First-principles data

Compound, Symmetry, Method, Remark, Magnetic moment [μB/formula unit]
MgNpBr6, C2/m, r2SCAN+rVV10, -, 0.00
Ti6FeSb2, "P-62m, no. 189", r2SCAN meta-GGA, -, 0.76
Sc5CoPt4, P4/mmm, r2SCAN meta-GGA, -, 0.00
Nb2Fe3Ga, "P6_3/mmc, no. 194", r2SCAN meta-GGA, -, 0.00
BaSr2Bi2, "P-3m1, no. 164", r2SCAN meta-GGA, -, 0.00
Y2ScZrO5N, "P2_1, no. 4", r2SCAN meta-GGA, -, 0.00
Cs2PtBr5, "P4/mmm, no. 123", r2SCAN+rVV10, -, 0.00
Mn2TiO6, "P-31m, no. 162", r2SCAN+U, -, 0.00
AuBr2Cl, I4/mcm, r2SCAN+rVV10, -, 0.00
MgNiPt4Zn4, "P4/m, no. 83", r2SCAN meta-GGA, -, 0.00
Al3AsP2, "Imm2, no. 44", r2SCAN+rVV10, -, 0.00
Dy5Bi4Te, "I4/m, no. 87", r2SCAN+rVV10, 4f moments left out, 0.00